First-principles data

At the HSE06+BSE level, Mg3P2O8 (Cmce) (-2% biaxial strain in the (001) plane) shows an EB of the lowest-lying direct exciton of 0.939 eV and a n at 589 nm including e–h interaction of 1.708. Experimentally, unstrained Mg3P2O8 (farringtonite, P21/c) has a refractive index of 1.559 (at 589 nm, greatest principal value, natural mineral).
According to HSE06+BSE, BaBeGeO4 (Cm, no. 8) (fixed BaBeSiO4 cell) has an EB of the lowest-lying direct exciton of 0.656 eV and a n at 589 nm including e–h interaction of 1.853.
According to G0W0+BSE, C8H10N2 (P2_1/c, no. 14) has an EB of the lowest-lying direct exciton of 2.696 eV, an excitation energy of the lowest-lying bright excitonic state of 7.990 eV and a n at 589 nm including e–h interaction of 1.608.
At the HSE06+BSE level, alpha-CF4 (C2/c) (at 4 GPa) shows an EB of the lowest-lying direct exciton of 3.380 eV, an excitation energy of the lowest-lying bright excitonic state of 10.15 eV and a n at 589 nm including e–h interaction of 1.402.
At the HSE06+BSE level, a sheet of InClBr2 (C2) (1 layer) shows an EB of the lowest-lying direct exciton of 1.953 eV and an excitation energy of the lowest-lying bright excitonic state of 2.838 eV.
According to HSE06+BSE, β-cristobalite-type germanium oxide (I-42d, no. 122) has an EB of the lowest-lying direct exciton of 1.165 eV, an excitation energy of the lowest-lying bright excitonic state of 4.849 eV and a n at 589 nm including e–h interaction of 1.699. When GeO2 (amorphous) is measured, the refractive index is 1.607 (at 589 nm).
At the HSE06+BSE level, Cs2HfF4Br2 (C2/m) (+2% biaxial strain in the (001) plane) shows an EB of the lowest-lying direct exciton of 1.983 eV, an excitation energy of the lowest-lying bright excitonic state of 4.632 eV and a n at 589 nm including e–h interaction of 1.710.
According to HSE06+BSE, BaSrZr2O6 (R3) has an EB of the lowest-lying direct exciton of 0.910 eV, an excitation energy of the lowest-lying bright excitonic state of 5.307 eV and a n at 589 nm including e–h interaction of 2.066.
According to HSE06+BSE, cesium sodium lithium fluoride (Cs2Na3LiF6) (C2, no. 5) has an EB of the lowest-lying direct exciton of 1.595 eV, an excitation energy of the lowest-lying bright excitonic state of 6.528 eV and a n at 589 nm including e–h interaction of 1.564.
At the HSE06+BSE level, sodium yttrium sulfide (NaYS2) (R-3m, no. 166) shows an EB of the lowest-lying direct exciton of 0.553 eV, an excitation energy of the lowest-lying bright excitonic state of 3.543 eV and a n at 589 nm including e–h interaction of 2.471.
At the HSE06+BSE level, double perovskite strontium aluminum tantalate (Fm-3m, no. 225) (+1.5% biaxial (110) strain at constant perpendicular cell length) shows an EB of the lowest-lying direct exciton of 0.716 eV, a reflectivity R(λ = 589 nm) of 13.88 % and a n(589 nm) of 2.187.
According to HSE06+BSE, KHO (Cmc2_1, no. 36) has an EB of the lowest-lying direct exciton of 1.024 eV, an excitation energy of the lowest-lying bright excitonic state of 4.871 eV and a n at 589 nm including e–h interaction of 1.674. In experiments on KHO (P21/m), the refractive index is 1.497 (at 589 nm, greatest principal value).
According to HSE06+BSE, LiNa2CuO2 (I4/mmm) has an EB of the lowest-lying direct exciton of 1.425 eV and an excitation energy of the lowest-lying bright excitonic state of 2.922 eV.
At the HSE06+BSE level, KClF6 (R-3, no. 148) ([11-20] axis strained uniaxially by +1.5%) shows an EB of the lowest-lying direct exciton of 2.800 eV and an excitation energy of the lowest-lying bright excitonic state of 2.518 eV.
At the HSE06+BSE level, Sr2CN2F2 (P-3m1) (+1% uniaxial strain along [1-100], other dimensions held) shows an EB of the lowest-lying direct exciton of 1.335 eV and a n at 589 nm including e–h interaction of 1.675.
At the G0W0+BSE level, SeO2 (P42/mbc) shows an EB of the lowest-lying direct exciton of 0.973 eV, an excitation energy of the lowest-lying bright excitonic state of 4.826 eV, a strong-absorption onset (α = 10 μm⁻¹) of 4.659 eV, a reflectivity R(λ = 589 nm) of 13.06 % and a n(589 nm) of 2.131. In the lab, it shows a refractive index of 1.76 (at 589 nm).